Calculated properties

| Formula | Symmetry | Functional | Remark | M_tot per f.u. [Bohr magnetons] |
|---|---|---|---|---|
| Na3YBr6 | R3, #146 | PBE | - | 0.00 |
| CsPdF3 | P6_3/mmc, #194 | r2SCAN | - | 0.67 |
| Ba2Ag12In7 | P-6 | r2SCAN | - | 0.00 |
| RhIr3Ge4 | Pm, #6 | r2SCAN | - | 0.00 |
| KCu4As2 | R-3m, #166 | r2SCAN | - | 0.00 |
| SrLu3Ni2Ge6 | P6/mmm, #191 | r2SCAN | - | 0.00 |
| Cs2NdYTe4 | P2/m, #10 | r2SCAN | 4f moments left out | 0.00 |
| InO | I4/mmm, #139 | r2SCANh | - | 0.00 |
| MnVO3F3 | R3, #146 | PBEsol | - | 0.00 |
| ZrPdGe | Pnma, #62 | r2SCAN | - | 0.00 |
| Au2I3Br | P-1, #2 | r2SCAN+rVV10 | - | 0.00 |
| MgCd3Se4 | I-42m, #121 | r2SCAN+rVV10 | - | 0.00 |
| Ba3SnSeS3 | R3m, #160 | r2SCAN | - | 0.00 |
| Na4Hg3Sn | R-3m, #166 | r2SCAN | - | 0.00 |
| Co16CrGe7O32 | P-43m, #215 | HSE06 | the magnetic order is undecided | 46.00 |
| CoNi | P63/mmc | WC | - | 2.31 |